Q: What does GGA-PBE give for SnSi4CGe4 in #160?
A: The unit cell volume (hexagonal axes, Z = 3) is 629.8 Å³.

Q: What does GGA-PBEsol give for AgAu2AsS4 in #31?
A: The cell volume V is 343.5 Å³ and the number of formula units Z is 2.

Q: What does HSEsol give for RbTiO(PO4) in Pna21?
A: The cell volume (64 atoms) is 871.0 Å³.

Q: What does r²SCAN give for BaYAlTiO6 in #7?
A: The unit cell volume (40 atoms) is 469.6 Å³ and the volume per atom is 11.74 Å³.

Q: What does r²SCAN give for AgIn3As2S2 in #115?
A: The unit cell volume (8 atoms) is 212.3 Å³.

Task: estimate the r²SCAN result for WNbCr2C3 in #8 (remark: doubtful).
Answer: volume of the unit cell (Z = 2) 149.1 Å³

Task: estimate the r2SCAN+rVV10 result for Tl2HgS4 in #122.
Answer: volume of the unit cell 752.1 Å³ and number of formula units Z 4

Q: What does LDA give for AgCuAl3 in #156?
A: The unit cell volume is 77.97 Å³ and the number of formula units Z is 1.

Q: What does r2SCAN+rVV10 give for V6Cr5In in #71?
A: The unit cell volume is 308.6 Å³ and the number of atoms in the cell is 24.

Q: What does r²SCAN give for A15 V3Ni?
A: The volume of the unit cell is 99.60 Å³ and the number of atoms in the cell is 8.

Task: estimate the r²SCAN result for ScZrGe in #62.
Answer: unit cell volume (Z = 4) 252.6 Å³

Task: estimate the GGA-PBE result for GaLu3O6 in #8.
Answer: unit cell volume 275.9 Å³ and number of formula units Z 2